Computed values

GeTiO3 (P21/m) | r2SCAN+rVV10 | mean distance from Ge to its 3 nearest neighbours: 2.013 Å
Hf2CoNiSi2Ge2 (Pm) | r2SCAN | mean distance from Ge to its 3 nearest neighbours: 2.417 Å